Crystal	Space group	Functional	Remark	Result
TiIrRuCu	Pmmm	SOGGA11	-	cell volume 56.33 Å³; number of formula units Z 1
KDyO2	R-3m	r²SCAN	-	cell volume (hexagonal axes, 12 atoms) 191.8 Å³; volume per atom 15.98 Å³
zinc-blende CdTe	-	bond-order (force field)	-	cell volume 272.7 Å³; number of formula units Z 4
Zr2MgAl	Cmmm	r²SCAN	-	cell volume (Z = 2) 164.0 Å³; volume per atom 20.49 Å³
Tl6TaNbS4Se4	Cmm2	MACE-MPA-0 (machine-learned potential)	doubtful: it relaxed to a cell whose proportions differ from the given one's by over 8%	cell volume 973.4 Å³; number of atoms in the cell 32; volume per atom 30.42 Å³
K2PbSe2O8	R-3m	GGA-PBEsol	-	cell volume (hexagonal axes, 39 atoms) 593.2 Å³
L12 MgAg3	-	GGA-PBEsol	-	cell volume (Z = 1) 67.88 Å³
GeSi4C	P3m1	LDA	-	cell volume (12 atoms) 190.8 Å³; volume per atom 15.90 Å³